Calculated properties

- YCuS2 (Pnma): r2SCAN unit cell volume (Z = 4) 331.5 Å³
- NaBaLaI₆ (sodium barium lanthanum iodide) (No. 143): r2SCAN unit cell volume 350.8 Å³, number of atoms in the cell 9
- intermetallic BaCo₄Pt₂ (No. 147): r2SCAN unit cell volume (70 atoms) 1212 Å³
- Zn₃MgSeTe₃ (No. 25): r²SCAN+rVV10 unit cell volume (8 atoms) 221.9 Å³
- MgGa₂SnN₄ (magnesium gallium tin nitride) (No. 82): r2SCAN unit cell volume 201.0 Å³, number of atoms in the cell 16
- RuCoNiGe₆ (ruthenium cobalt nickel germanide) (No. 12): PBEsol unit cell volume (36 atoms) 555.2 Å³
- CuNi₄O₅ (copper nickel oxide) (No. 58): r²SCAN+U unit cell volume (20 atoms) 184.6 Å³
- yttrium phosphide (No. 225): rev-vdW-DF2 unit cell volume 180.9 Å³, number of formula units Z 4
- fcc palladium: PBEsol unit cell volume 58.16 Å³, number of atoms in the cell 4
- CdSb2 (Pna21): LDA unit cell volume 410.9 Å³, number of formula units Z 4
- intermetallic SrIrNiZn (No. 160): r2SCAN unit cell volume (hexagonal axes) 242.8 Å³, number of atoms in the cell 12, volume per atom 20.23 Å³
- intermetallic Zr₃Co₂Pd (No. 123): r2SCAN unit cell volume 103.2 Å³, number of atoms in the cell 6
- titanium monosilicide (No. 65): PBEsol (remark: doubtful: a label or description may not fit the structure that was computed) unit cell volume 56.61 Å³, number of atoms in the cell 4
- Nb3TeI7 (P3m1): r²SCAN+D3(BJ) unit cell volume 354.6 Å³, number of atoms in the cell 11
- BiCuOSe (P4/nmm): r²SCAN+rVV10 unit cell volume 136.4 Å³, number of formula units Z 2
- YInSe₂ (yttrium indium selenide) (No. 160): r²SCAN+rVV10+SOC unit cell volume (hexagonal axes, Z = 3) 338.7 Å³
- AuBi₂Sb₂ (gold bismuth antimonide) (No. 12): r²SCAN+rVV10 unit cell volume (Z = 2) 279.5 Å³, volume per atom 27.95 Å³
- zirconium silicate (No. 164): PET-OMAD-S (machine-learned potential) unit cell volume (12 atoms) 269.8 Å³
- BaMg3Pt2 (C2/m): r2SCAN unit cell volume 817.9 Å³, number of atoms in the cell 36
- Mo8Cr (I4/mmm): PBEsol unit cell volume (Z = 2) 268.2 Å³
- KAuS (potassium gold sulfide) (No. 62): r2SCAN unit cell volume 372.3 Å³, number of formula units Z 4
- RuNb7Si8O32 (I-42m): PBEsol unit cell volume 1017 Å³, number of formula units Z 2
- RbCuTiN₂ (rubidium copper titanium nitride) (No. 115): PBEsol unit cell volume (5 atoms) 81.64 Å³
- CuAu-ordered CuInS2 (P-4m2): LDA unit cell volume (4 atoms) 80.55 Å³
- intermetallic Zn₂Ga (No. 62): r2SCAN unit cell volume 191.4 Å³, number of formula units Z 4
- Fe8Be8AlSi7 (I4mm): r2SCAN unit cell volume (Z = 2) 462.7 Å³
- bismuth(III) sulfide (No. 167): rev-vdW-DF2 unit cell volume (hexagonal axes, Z = 6) 855.3 Å³
- intermetallic Cd₂La₃In (No. 123): r2SCAN unit cell volume (6 atoms) 183.8 Å³, volume per atom 30.64 Å³
- B1 yttrium monoselenide: r2SCAN unit cell volume (Z = 4) 191.1 Å³
- Ni₄Ru₂PtIrSi₄ (No. 107): r2SCAN (remark: doubtful: the cells may be in different spin or electronic states, so their differences needn't come from the stated change) unit cell volume 294.7 Å³, number of atoms in the cell 24, volume per atom 12.28 Å³
- intermetallic Ba₃Ga₄Sn₄ (No. 71): r2SCAN unit cell volume 654.9 Å³, number of atoms in the cell 22
- Nb₂O₃Br₄ (No. 5): r²SCAN+rVV10 unit cell volume (Z = 2) 431.8 Å³, volume per atom 23.99 Å³